DFT results

r2SCAN+SOC predicts that Fe2NbTa3 [P4/mmm] has an orbital moments (spins along c, Fe) of 0.058 μB and an orbital moments (spins along a, Fe) of 0.055 μB.
r2SCAN meta-GGA gives Ni3Si5Zr2 [Ibam] a shear modulus of 61.7 GPa, a Young's modulus of 166 GPa, a Poisson ratio of 0.34, a density of 6.01 g/cm³, a hydrostatic bulk modulus of 175 GPa and a universal anisotropy index of 0.90.
r2SCAN meta-GGA predicts that Al [Pm-3n] has a mean Bader basin volume (Al) of 16.3 Å³.
HSE06 hybrid DFT predicts that a vacancy on the Sb sublattice neighboring substitutional Si on the Sb site in cubic GaSb (remark: Si_Sb–v_Sb can rearrange into a lower defect; v_Sb can rearrange into a lower defect) has a binding energy (positive if they attract) (Si_Sb(-1) + v_Sb(+1) + 2 h⁺ → Si_Sb–v_Sb(+2)) of 0.51 eV and a binding energy (positive if they attract) (Si_Sb(-1) + v_Sb(+1) → Si_Sb–v_Sb(0)) of 0.33 eV.
r2SCAN+rVV10 gives melt-quenched amorphous Si0.81Ca0.19O1.81 (remark: a learned potential made the glass) a density of 2.440 g/cm³, a Young's modulus of 70.6 GPa, a mean coordination of the cations of 4.34, a mean bond length of 1.807 Å and a formation energy of -3.04 eV/atom.
r2SCAN meta-GGA predicts that Na2AgTlF6 [R3] (at 7.5 GPa) has a computed smallest direct gap of 1.122 eV.
r2SCAN meta-GGA predicts that GaN4Ti8 [I4/m] has a nearest neighbours (Ti–N) of 2.03 Å and a nearest neighbours (Ga–Ti) of 2.87 Å.
r2SCAN+rVV10 predicts that SiO2(100) (I-42d)/CdSe(110) (F-43m) has a shortest distance across of 1.83 Å.
DFT (PBEsol) predicts that Pt7Rh2 [Fmmm] has a density of states within about 0.2 eV of the Fermi level of 1.888 states/eV per atom.
r2SCAN meta-GGA gives CoGe3Hf3 [C2/m] a mean Bader charge (Hf) of 1.47 e, a mean Bader charge (Co) of -0.88 e and a mean Bader charge (Ge) of -1.18 e.
EAM (force field) gives FePd3 [I4/mmm] a shear modulus (Hill average) of 56.00 GPa, a Young's modulus (Hill average) of 153.6 GPa, an elastic constant C11 of 240.7 GPa, an elastic constant C12 of 178.7 GPa, an elastic constant C13 of 177.8 GPa and an elastic constant C33 of 237.5 GPa.
r2SCAN meta-GGA gives the (11-1) surface of LuCu2O4 [C2/c] (ending in O over LuO and, on the other side, ending in O over O and 3 Cu) a mean surface energy of 1.60 J/m² and a mean tensile surface stress averaged over directions of 1.1 N/m.